Computed values

Ni8In2P [P4/mmm, no. 123] was studied in r²SCAN, where its Ni 3d projected DOS at the Fermi level (states/eV per Ni atom) equals 0.62, its In 5s projected DOS at the Fermi level (states/eV per In atom) equals 0.081, its In 5p projected DOS at the Fermi level (states/eV per In atom) equals 0.088 and its P 3p projected DOS at the Fermi level (states/eV per P atom) equals 0.14. Within r²SCAN + SOC, ZrNiSi [Pnma, no. 62] (remark: The undoped crystal's own electrons and holes change the coefficient by 10 μV/K or more up to 10²¹ per cm³ at 300 K, up to 10²¹ at 600 K and up to 10²¹ at 900 K, and the second set's often at heavier doping and lower temperature too. Those values, of which some even have their sign reversed, hang on the overlap, and on giving electrons and holes the same relaxation time. HSE06 gives these bands no gap) is found to have an intrinsic σ/τ along the a axis at 300 K of 20 ×10¹⁸ per Ω m s, an intrinsic σ/τ along the a axis at 600 K of 25 ×10¹⁸ per Ω m s, an intrinsic σ/τ along the a axis at 900 K of 30 ×10¹⁸ per Ω m s, an intrinsic σ/τ along b at 300 K of 35 ×10¹⁸ per Ω m s, an intrinsic σ/τ along b at 600 K of 42 ×10¹⁸ per Ω m s and an intrinsic σ/τ along b at 900 K of 52 ×10¹⁸ per Ω m s. Within r²SCAN, RbPtF6 [P-1, no. 2] is found to have a NN Pt–F separation of 1.88 Å and a NN Rb–F separation of 2.89 Å. Within r²SCAN, Mo6GaAl [Pm-3, no. 200] is found to have a C_abs/V of a small sphere in water (400–700 nm) of 9.0 μm²/μm³ and a C_abs/V of a small sphere in water (700–1350 nm) of 3.3 μm²/μm³. Within SCAN, MnO2 [Pnnm, no. 58] (+1.5% biaxial strain parallel to (001)) is found to have a net spin moment of 0.00 μB/atom. La2Rh4GaSi3 [P-4m2] was studied in r²SCAN, where its ħω_p (intraband, unscreened) equals 3.79 eV, its lowest unscreened intraband plasma energy over electric-field directions equals 2.05 eV, its lowest-energy plasmon equals 15.19 eV, its localized surface plasmon resonance quality factor −ε1/ε2 at 633 nm equals 0.14, its total solar absorptance of an opaque surface equals 42 % and its daylight transmittance of a 10 nm film equals 34 %. Within r²SCAN+rVV10, NiBiSe [P2_13, no. 198] is found to have an average DOS within approximately ±0.4 eV of the Fermi level of 0.471 states/eV per atom. LaY2Ag4Sn4 [Immm, no. 71] was studied in r²SCAN, where its electric field gradient Vzz at La equals 3.63 ×10²¹ V/m², its EFG asymmetry (La) equals 0.47, its modulus of the lanthanum nuclear quadrupole coupling e²Qq/h equals 18.1 MHz, its highest pure quadrupole resonance frequency of lanthanum equals 3.79 MHz, its electric field gradient Vzz at Y equals 2.90 ×10²¹ V/m² and its EFG asymmetry (Y) equals 0.05. LuAuSSe [R-3m, no. 166] was studied in GGA-PBEsol, where its electron effective mass equals 0.20 mₑ. Gd5Sc3O12 [P-1, no. 2] was studied in HSE06, on the structure from r²SCAN, of the electrons alone, at long wavelengths, where its RI equals 2.041 and its Δn equals 0.056. Within GGA-PBEsol, SnSi2N4 [Pm, no. 6] is found to have an electron effective mass of 0.38 mₑ. Free holes in NaVO2F2 [P2_1, no. 4] was studied in r²SCAN + SOC, where its thermopower S with 1e+18 carriers/cm³ at 300 K equals 758 uV/K, its thermopower S with 1e+19 carriers/cm³ at 300 K equals 559 uV/K, its thermopower S with 1e+20 carriers/cm³ at 300 K equals 361 uV/K and its thermopower S with 1e+21 carriers/cm³ at 300 K equals 163 uV/K.